When silicon tantalum scandium oxynitride glass (Ta/(Si+Ta+Sc) = 0.09, Sc/(Si+Ta+Sc) = 0.05, N/(N+O) = 0.2) is calculated with r²SCAN (remark: a learned potential made the glass), the computed bandgap with tail states is 3.097 eV.